DFT results

Ga<sub>7</sub>P<sub>6</sub>Sb (R3m, rhombohedral) | r²SCAN | E<sub>form</sub> -0.4 eV per atom
BiAgK<sub>2</sub>Rb<sub>3</sub>Sb (R3m, rhombohedral) | GGA-PBEsol | E<sub>form</sub> -0.4 eV per atom
HgCr<sub>2</sub>O<sub>4</sub> (mercury chromite) (Fd-3m, cubic) | r²SCAN+U | E<sub>form</sub> -1.8 eV per atom
NpCa<sub>2</sub>Rb<sub>2</sub>O<sub>6</sub> (C2/m, monoclinic) | r²SCAN+U | E<sub>form</sub> -2.9 eV per atom
TiSrTlBr<sub>6</sub> (Cc, monoclinic) | r²SCAN+U+rVV10 | E<sub>form</sub> -1.6 eV per atom
Pt<sub>4</sub>Y<sub>5</sub> (C2/m, monoclinic) | MACE-MPA-0 (machine-learned potential) | E<sub>form</sub> -1.1 eV per atom
Ta<sub>2</sub>Ti<sub>22</sub>O<sub>49</sub> (Pm, monoclinic) | r²SCAN+U | E<sub>form</sub> -3.3 eV per atom
Sb<sub>4</sub>TeSe<sub>3</sub>Cl<sub>4</sub> (P3m1, trigonal) | TM (remark: doubtful: it includes the strain energy of another functional's geometry) | E<sub>form</sub> -0.6 eV per atom
HgSbAs (P3m1, trigonal) | r²SCAN+rVV10 | E<sub>form</sub> 0.1 eV per atom
RuPd<sub>5</sub> (Cmmm, orthorhombic) | r²SCAN | E<sub>form</sub> 0.1 eV per atom
SnNpInCl<sub>6</sub> (P-31c, trigonal) | r²SCAN+U | E<sub>form</sub> -1.6 eV per atom
HgCu<sub>2</sub>Sr<sub>2</sub>O<sub>2</sub>Se<sub>2</sub> (I4/mmm, tetragonal) | DFT-LDA | E<sub>form</sub> -1.3 eV per atom
FeHP2O7 (P21/c) | r²SCAN+U | E<sub>form</sub> -2.1 eV per atom
Al<sub>3</sub>PtTi<sub>2</sub> (Cmmm, orthorhombic) | vdW-DF3-opt1 | E<sub>form</sub> -0.7 eV per atom
ZrSn2O6 (P-31m) | r²SCAN+rVV10 | E<sub>form</sub> -2.5 eV per atom
Np<sub>2</sub>TlRb<sub>3</sub>Te<sub>6</sub> (C2/m, monoclinic) | r²SCAN+rVV10 | E<sub>form</sub> -1.1 eV per atom
AgAlO<sub>2</sub> (silver aluminate) (I-42d, tetragonal) | GGA-PBEsol | E<sub>form</sub> -1.9 eV per atom
Ca4PSbBr2 (P2/m) | mBEEF | E<sub>form</sub> -1.6 eV per atom
Sc2OSeF2 (R-3m) | r²SCAN+rVV10 | E<sub>form</sub> -3.5 eV per atom
W<sub>3</sub>Ta<sub>2</sub>Sb<sub>2</sub> (I4/mmm, tetragonal) | r²SCAN | E<sub>form</sub> 0.0 eV per atom
GaPtLaN (P4/nmm, tetragonal) | HSE (remark: doubtful: it includes the strain energy of another functional's geometry) | E<sub>form</sub> -1.1 eV per atom
La2ScSi2 (Immm) | r²SCAN | E<sub>form</sub> -0.7 eV per atom
W<sub>10</sub>O<sub>29</sub> (P2/m, monoclinic) | LAK | E<sub>form</sub> -2.4 eV per atom; vs expt.: formation enthalpy -16200 kJ/mol for W20O58 (monoclinic)
CsNi2F6 (Fd-3m) | r²SCAN+U | E<sub>form</sub> -2.4 eV per atom
BaCr2GaO8 (P-3), spins ferromagnetic | TM (remark: doubtful: it includes the strain energy of another functional's geometry) | E<sub>form</sub> -2.0 eV per atom
ZnGeP<sub>2</sub> (zinc germanium phosphide) (I-4, tetragonal) | r²SCAN | E<sub>form</sub> -0.3 eV per atom; vs expt.: ZnGeP2 (I-42d): formation enthalpy -96.7 kJ/mol, or -0.251 eV/atom
PdAuSnSb (P3m1) | r²SCAN | E<sub>form</sub> -0.3 eV per atom
InLiBr<sub>4</sub> (C2/m, monoclinic) | r²SCAN+rVV10 | E<sub>form</sub> -1.2 eV per atom
Ni<sub>6</sub>FeMn (Fm-3m, cubic) | r²SCAN | E<sub>form</sub> -0.2 eV per atom
TaNb2VN4 (P3m1) | SCAN (remark: doubtful: it includes the strain energy of another functional's geometry) | E<sub>form</sub> -1.3 eV per atom
FeB-type HfSi (Pnma) | r²SCAN | E<sub>form</sub> -0.9 eV per atom; vs expt.: formation enthalpy -142 kJ/mol, or -0.737 eV/atom (298 K)
Ta<sub>4</sub>Hf<sub>3</sub>C<sub>7</sub> (R-3m, rhombohedral) | OFR2 (remark: doubtful: it includes the strain energy of another functional's geometry) | E<sub>form</sub> -0.9 eV per atom